DFT results

We ran r2SCAN+rVV10 on Cd₄MnTe₄Se in I4̄ and found that its magnetic moment per atom is 0.00 Bohr magnetons per atom.